crystal & symmetry & method & result \\
\hline
ScNdO4 & Cm, #8 & r²SCAN & unit cell volume (Z = 2) 149.0 Å³ \\
InPd3As3 & Pca21, #29 & r2SCAN+rVV10 & unit cell volume (Z = 8) 995.1 Å³ \\
zinc-blende AlP & F-43m & r²SCAN & unit cell volume 164.6 Å³; number of formula units Z 4 \\
Cu2OsSbO6 & R-3 & r2SCAN+U & unit cell volume (hexagonal axes, Z = 3) 321.9 Å³; volume per atom 10.73 Å³ \\
Ga2Al2InPAs4 & Cm, #8 & r²SCAN & unit cell volume (20 atoms) 466.7 Å³ \\
Al3GaN2Sb2 & P3m1, #156 & PET-OMat-S (machine-learned potential) & unit cell volume (8 atoms) 146.6 Å³ \\
PbGeF6 & P-1, #2 & r²SCAN & unit cell volume (Z = 2) 204.0 Å³ \\
B20 CoSi & P213 & PBEsol & unit cell volume (Z = 4) 84.32 Å³; volume per atom 10.54 Å³ \\
IrCoNiAl & F-43m & PBE & unit cell volume (16 atoms) 200.5 Å³ \\
Nb3Mg & Fm-3m, #225 & PET-OMAD-S (machine-learned potential) & unit cell volume 284.2 Å³; number of atoms in the cell 16; volume per atom 17.76 Å³ \\
Bi2Au3KRb2 & R-3m, #166 & MACE-MPA-0 (machine-learned potential) & unit cell volume (hexagonal axes) 838.1 Å³; number of formula units Z 3; volume per atom 34.92 Å³ \\
NaGdHgF6 & P3 & r²SCAN & unit cell volume 113.9 Å³; number of formula units Z 1 \\
K2GeI6 & I4/m & PBEsol+D3 & unit cell volume 654.5 Å³; number of atoms in the cell 18 \\
Si7Ge & P-43m, #215 & PBE & unit cell volume 167.1 Å³; number of atoms in the cell 8; volume per atom 20.89 Å³ \\
AlTa2V3 & P4/mmm, #123 & r2SCAN+rVV10 & unit cell volume (Z = 1) 90.75 Å³; volume per atom 15.12 Å³ \\
YNa2CsCl6 & P21, #4 & r2SCAN+rVV10 & unit cell volume (20 atoms) 556.4 Å³ \\
Hf4SbTe & P4/nmm, #129 & r²SCAN & unit cell volume (Z = 2) 262.8 Å³ \\
Zr5Te8 & C2/m, #12 & r2SCAN+rVV10 & unit cell volume (Z = 2) 756.1 Å³ \\
AlCu & P-6m2, #187 & rVV10 & unit cell volume (2 atoms) 27.54 Å³; volume per atom 13.77 Å³ \\
Cd4SnS4Se & I-4m2, #119 & PET-OMAD-S (machine-learned potential) & unit cell volume (20 atoms) 539.0 Å³; volume per atom 26.95 Å³ \\
BaLaF5 & R-3m & r²SCAN & unit cell volume (hexagonal axes) 680.8 Å³; number of formula units Z 6 \\
SrLaMgRuO6 & P21/m & r²SCAN & unit cell volume (20 atoms) 244.6 Å³ \\
rock-salt YSb & Fm-3m & PBEsol & unit cell volume (Z = 4) 228.6 Å³ \\
GaCa3N & Pm-3m, #221 & SevenNet-l3i5 (machine-learned potential) & unit cell volume 115.6 Å³; number of formula units Z 1; volume per atom 23.13 Å³ \\
huntite-type holmium aluminium borate & - & r²SCAN & unit cell volume (hexagonal axes, 60 atoms) 537.0 Å³ \\
TiO2-II & Pbcn & GFN1-xTB (tight binding) & unit cell volume 109.9 Å³; number of formula units Z 4; volume per atom 9.155 Å³ \\
Ga2In2SbAs3 & R3m, #160 & PBE & unit cell volume (hexagonal axes) 679.7 Å³; number of formula units Z 3; volume per atom 28.32 Å³ \\
VTiC2 & P-4m2, #115 & PBEsol & unit cell volume (4 atoms) 47.71 Å³; volume per atom 11.93 Å³ \\
LiBaF3 & Pm-3m & PET-OMat-S (machine-learned potential) & unit cell volume (5 atoms) 66.30 Å³ \\
Bi3Ba7NaTe3 & R3, #146 & r2SCAN+rVV10 & unit cell volume (hexagonal axes, 42 atoms) 1728 Å³; volume per atom 41.15 Å³ \\
Ag20Ge10OS20 & P-1, #2 & HSE06 & unit cell volume 1155 Å³; number of formula units Z 1 \\
delafossite ScAgO2 & R-3m, #166 & HSE06 & unit cell volume (hexagonal axes, Z = 3) 166.2 Å³ \\